Computed values

compound  space group  case  theory  remark  result
Pd5Te2  C2/m  -  DFT-r2SCAN  -  net spin moment 0.00 Bohr magnetons per atom
Li2Mn3PuS6  C2/m  -  DFT-HSE06  -  calculated E_g 1.14 eV
Al3InSe4  Pm-3m  -  DFT-HSE06  -  bulk modulus B 63 GPa
chlorine at an interfacial interstitial position in the NiGe(010)/Ge(001) contact  -  1.55·10¹⁴ at./cm²  DFT-HSE06  another sort of site lies lower; a nearly equal site gives another shift; a lone dopant may differ; an idealized interface; the same calculation in r2SCAN failed its lab check  energy of an interstitial in Ge away from the interface, relative to the main interface site 1.70 eV; energy of an interstitial at the interface relative to the main interface site 0.00 eV; relative energy E_rel on a lattice site in the 1st atomic plane of Ge (main interface site taken as zero) -0.57 eV; energy difference, bulk interstitial in NiGe minus principal interface site 3.02 eV
Li2CeNpF8  I-4  -  r2SCAN+U shifted to the HSE06 gap  -  photon energy at which the direct absorption coefficient reaches 1 μm⁻¹ 3.81 eV; calculated absorption onset relative to the band gap 0.02 eV; photon energy at which the direct absorption coefficient reaches 10 μm⁻¹ 6.39 eV; direct absorption coefficient at 589 nm 0.00 per μm; ideal solar cell efficiency for a 0.5 μm thick absorber with direct absorption only 0.2 %
orthorhombic CrUO4  No. 60  -  r2SCAN+U  -  electron occupation of the 3d subshell per chromium atom 4.1; Cr 3d-band center vs. VBM (occupied states) -2.34 eV; electron occupation of the 6d subshell per uranium atom 1.5; U 6d-band center vs. VBM (occupied states) -4.42 eV; electron occupation of the 5f subshell per uranium atom 2.5; U 5f-band center vs. VBM (occupied states) -1.74 eV
HP-clinoenstatite MgSiO3  -  P atom occupying a Si lattice site (P_Si), under the most favorable growth conditions for the defect  r2SCAN with HSE06 band edges  -  formation energy for E_F in the middle of the band gap 0.54 eV
monoclinic Rb3CuO2  No. 14  mobile electrons  HSE06 + spin-orbit coupling  -  thermoelectric power at 300 K and a carrier density of 1e+18 cm⁻³ -449 μV/K; thermoelectric power at 300 K and a carrier density of 1e+19 cm⁻³ -255 μV/K; thermoelectric power at 300 K and a carrier density of 1e+20 cm⁻³ -92 μV/K; thermoelectric power at 300 K and a carrier density of 1e+21 cm⁻³ -14 μV/K
hexagonal CuGa  No. 191  -  DFT-r2SCAN  -  electron occupation of the 3d subshell per copper atom 9.7; mean energy of the filled copper 3d states measured from the Fermi level -3.91 eV; electron occupation of the 4s subshell per gallium atom 1.3; mean energy of the filled gallium 4s states measured from the Fermi level -6.56 eV; electron occupation of the 4p subshell per gallium atom 2.3; mean energy of the filled gallium 4p states measured from the Fermi level -3.73 eV
cubic Hf6Zn6O  No. 227  -  DFT-r2SCAN  -  NN Hf–O separation 2.30 Å; closest Zn–Zn contact distance 2.56 Å
orthorhombic Zr2V3Ge4  No. 62  -  DFT-r2SCAN  metallic, and in good metals electrons carry most of the heat  B/G 1.37; longitudinal wave velocity 6.08 km/s; transverse wave speed c_T 3.69 km/s; mean acoustic wave velocity 4.08 km/s; Debye temperature (Θ_D) 483 K; minimum lattice thermal conductivity κ_min 1.2 W m-1 K-1
monoclinic RbAgZrTe2S  No. 11  -  r2SCAN+rVV10  -  calculated E_g 0.22 eV
tetragonal Hf4CoNi  No. 97  -  DFT-r2SCAN  -  average QTAIM atomic volume of Hf 17.6 Å^3; average QTAIM atomic volume of Co 18.7 Å^3; average QTAIM atomic volume of Ni 18.4 Å^3
L12 NiPt3  No. 221  -  DFT-PBEsol  without LO-TO splitting  maximum zone-center phonon frequency (no LO-TO splitting) 213 1/cm
trigonal ZrCo3Ga2  No. 164  -  r2SCAN + spin-orbit coupling  -  magneto-crystalline anisotropy energy density K_MCA 0.084 MJ/m³; magnetic anisotropy energy (MAE) 0.014 meV per magnetic atom
LiCo2P3O10  P21/m  -  r2SCAN+U  -  single-crystal elastic constant C44 35.5 GPa; single-crystal elastic constant C55 60.0 GPa; single-crystal elastic constant C66 64.2 GPa; single-crystal elastic constant C15 -1.6 GPa; single-crystal elastic constant C25 14.7 GPa; single-crystal elastic constant C35 -4.6 GPa